Calculated properties

At the r2SCAN+rVV10 shifted to the HSE06 gap level, Cs3RbCl4 (Cmmm) shows a n∞ of 1.57, a high-frequency dielectric constant of 2.46, a refractive index at 589 nm of 1.59, a long-wavelength birefringence of 0.000, a birefringence at 589 nm of 0.000 and a reciprocal dispersive power of 49.